Computed values

When BaV2OF6 (space group Cc) is calculated with r2SCAN, the conventional cell volume (Z = 4) is 524.4 Å³.
When xenon tetrafluoride (space group P2_1/c, no. 14) is calculated with r²SCAN+rVV10, the cell volume is 156.5 Å³ and the number of atoms in the cell is 10.
When GeSiO4 (space group Cc, no. 9) is calculated with PBE+U, the cell volume V is 869.2 Å³ and the number of atoms in the cell is 48.
When wurtzite zinc sulfide is calculated with PW91, the unit cell volume (Z = 2) is 80.77 Å³.
When ScMgPt6 (space group P4/mmm, no. 123) is calculated with r2SCAN, the conventional cell volume is 123.5 Å³ and the number of atoms in the cell is 8.
When ZrNbIn (space group I4mm) is calculated with mBEEF, the volume of the conventional unit cell is 123.2 Å³ and the number of atoms in the cell is 6.
When BaLaCuSe4 (space group I4mm, no. 107) is calculated with LDA, the volume of the conventional unit cell is 331.6 Å³ and the number of formula units Z is 2.
We ran SevenNet-0 (machine-learned potential) on Ta2IrCu (space group I4/mmm, no. 139) and found that its cell volume (8 atoms) is 125.0 Å³ and its volume per atom is 15.63 Å³.
We ran r2SCAN on Sc3Ni4Zn (space group R-3m, no. 166) and found that its unit cell volume (hexagonal axes) is 348.0 Å³ and its number of atoms in the cell is 24.
When NaYTe2 (space group R3m) is calculated with r2SCAN, the unit cell volume (hexagonal axes) is 390.6 Å³ and the number of formula units Z is 3.
When CaBi2F8 (space group I4/mmm, no. 139) is calculated with r2SCAN, the unit cell volume (22 atoms) is 346.1 Å³ and the volume per atom is 15.73 Å³.
We ran PBE on MgCdSn2O4 (space group Pm, no. 6) and found that its cell volume is 137.3 Å³ and its number of atoms in the cell is 8.
When Au2Cu (space group P-1, no. 2) is calculated with PBEsol, the unit cell volume is 45.45 Å³ and the number of atoms in the cell is 3.
We ran LDA+U on Fe4O5 (space group Cmcm, no. 63) (remark: doubtful) and found that its unit cell volume is 348.8 Å³ and its number of formula units Z is 4.
When PbMgSeTe (space group P3m1, no. 156) is calculated with r²SCAN+rVV10, the unit-cell volume (Z = 1) is 144.9 Å³.
We ran PET-OMat-S (machine-learned potential) on SrYCuSe3 (space group P2_1/m, no. 11) and found that its unit-cell volume is 308.4 Å³, its number of formula units Z is 2 and its volume per atom is 25.70 Å³.
When CdMnRhO4 (space group Imma, no. 74) is calculated with r2SCAN, the conventional cell volume is 333.5 Å³, the number of atoms in the cell is 28 and the volume per atom is 11.91 Å³.
We ran MACE-MPA-0 (machine-learned potential) on Cs2NbOF5 (space group I4mm, no. 107) and found that its cell volume is 423.9 Å³ and its number of atoms in the cell is 18.
We ran BLYP on molybdenum borocarbide (space group Cmcm, no. 63) and found that its conventional cell volume (Z = 4) is 173.3 Å³.
We ran LDA on Sr2MgTe3 (space group P-3m1) and found that its cell volume is 187.8 Å³ and its number of formula units Z is 1.
We ran PET-OMat-S (machine-learned potential) on Rb4ZrSe4 (space group P-43m, no. 215) and found that its volume of the unit cell (Z = 1) is 355.0 Å³.
When Sr2MgSe2F2 (space group I4/mmm, no. 139) is calculated with r2SCAN, the unit cell volume is 290.4 Å³, the number of atoms in the cell is 14 and the volume per atom is 20.74 Å³.
When Sr2Ru3O10 (space group C2/m, no. 12) is calculated with r2SCAN, the volume of the conventional unit cell is 399.0 Å³ and the number of atoms in the cell is 30.
We ran PBE on PbSi2Ge3 (space group Cm, no. 8) and found that its volume of the unit cell (24 atoms) is 606.4 Å³.
We ran SevenNet-l3i5 (machine-learned potential) on B2 IrAl and found that its unit-cell volume is 27.46 Å³, its number of formula units Z is 1 and its volume per atom is 13.73 Å³.
We ran BEEF-vdW on Ge2SnS3 (space group P-3m1, no. 164) and found that its unit cell volume (6 atoms) is 134.2 Å³.
We ran r2SCAN on KRh5P3 (space group P4/nmm, no. 129) and found that its unit cell volume (18 atoms) is 328.0 Å³.
We ran HSE06 on Hf2Zr4Si3 (space group Amm2, no. 38) and found that its unit cell volume is 349.3 Å³ and its number of atoms in the cell is 18.
We ran PBE+D3(BJ) on Na3LiI4 (space group R-3m, no. 166) and found that its unit cell volume (hexagonal axes) is 735.1 Å³ and its number of formula units Z is 3.
We ran r2SCAN on Ba4CaTe5 (space group I4/mmm, no. 139) and found that its unit-cell volume is 839.7 Å³ and its number of formula units Z is 2.
We ran r2SCAN on Pb6SnSe7 (space group I4/mmm, no. 139) and found that its cell volume is 817.0 Å³ and its number of atoms in the cell is 28.
When strontium cobalt tungstate (space group Fm-3m, no. 225) is calculated with PET-OMat-S (machine-learned potential), the volume of the conventional unit cell is 518.0 Å³, the number of atoms in the cell is 40 and the volume per atom is 12.95 Å³.